Calculated properties

crystal; method; remark; result
amorphous tin gallium zinc oxide (Sn₀.₆₄Ga₀.₂₇Zn₀.₀₉O₁.₇₇₅); r²SCAN+rVV10; a learned potential made the glass; "harmonic heat capacity (500 K) 0.478 J/(g K); harmonic heat capacity (600 K) 0.494 J/(g K)"
amorphous aluminum phosphorus boron silicon oxide (Al₀.₆₁P₀.₁₇B₀.₁₄Si₀.₀₈O₁.₇₁); r²SCAN+rVV10; a learned potential made the glass; "harmonic heat capacity (100 K) 0.239 J/(g K); harmonic heat capacity (150 K) 0.404 J/(g K); harmonic heat capacity (200 K) 0.550 J/(g K); harmonic heat capacity (250 K) 0.672 J/(g K); harmonic heat capacity (300 K) 0.772 J/(g K); harmonic heat capacity (400 K) 0.919 J/(g K)"
amorphous hafnium titanium aluminum oxide (Hf₀.₆₃Ti₀.₁₉Al₀.₁₈O₁.₉₁); r²SCAN+rVV10; a learned potential made the glass; "harmonic heat capacity (500 K) 0.406 J/(g K); harmonic heat capacity (600 K) 0.422 J/(g K)"
amorphous Te-Ge (24 at.% Ge, balance Te); r²SCAN+rVV10; a learned potential made the glass; "harmonic heat capacity (500 K) 0.216 J/(g K); harmonic heat capacity (600 K) 0.216 J/(g K)"
amorphous C:H (50 at.% H, 1.738 g/cc); r²SCAN+rVV10; a learned potential made the glass; "harmonic heat capacity (500 K) 1.84 J/(g K); harmonic heat capacity (600 K) 2.13 J/(g K)"
amorphous Ge50Sb15Sn5Te30; r²SCAN+rVV10; a learned potential made the glass; "harmonic heat capacity (500 K) 0.249 J/(g K); harmonic heat capacity (600 K) 0.250 J/(g K)"
amorphous Nb-La-O (cation ratio Nb:La = 78:22); r²SCAN+rVV10; a learned potential made the glass; "harmonic heat capacity (100 K) 0.191 J/(g K); harmonic heat capacity (150 K) 0.283 J/(g K); harmonic heat capacity (200 K) 0.352 J/(g K); harmonic heat capacity (250 K) 0.404 J/(g K); harmonic heat capacity (300 K) 0.442 J/(g K); harmonic heat capacity (400 K) 0.491 J/(g K)"
amorphous silicon barium oxide (Si₀.₆₆Ba₀.₃₄O₁.₆₆); r²SCAN+rVV10; a learned potential made the glass; "harmonic heat capacity (100 K) 0.220 J/(g K); harmonic heat capacity (150 K) 0.308 J/(g K); harmonic heat capacity (200 K) 0.378 J/(g K); harmonic heat capacity (250 K) 0.435 J/(g K); harmonic heat capacity (300 K) 0.481 J/(g K); harmonic heat capacity (400 K) 0.551 J/(g K)"
amorphous Fe-P-Hf (18 at.% P and 9 at.% Hf, balance Fe); r2SCAN; a learned potential made the glass; "harmonic heat capacity (500 K) 0.386 J/(g K); harmonic heat capacity (600 K) 0.390 J/(g K)"
amorphous Zn75Sn20In5 oxide; r²SCAN+rVV10; a learned potential made the glass; "harmonic heat capacity (500 K) 0.516 J/(g K); harmonic heat capacity (600 K) 0.530 J/(g K)"
amorphous W-Mo-Fe-Si (26 at.% Mo, 20 at.% Fe and 17 at.% Si, balance W); r2SCAN; "a learned potential made the glass; some cells are partly ordered"; "harmonic heat capacity (500 K) 0.222 J/(g K); harmonic heat capacity (600 K) 0.224 J/(g K)"
amorphous silicon magnesium aluminum oxide (Si₀.₄₁Mg₀.₃₁Al₀.₂₈O₁.₅₅); r²SCAN+rVV10; a learned potential made the glass; "harmonic heat capacity (100 K) 0.264 J/(g K); harmonic heat capacity (150 K) 0.437 J/(g K); harmonic heat capacity (200 K) 0.582 J/(g K); harmonic heat capacity (250 K) 0.699 J/(g K); harmonic heat capacity (300 K) 0.793 J/(g K); harmonic heat capacity (400 K) 0.928 J/(g K)"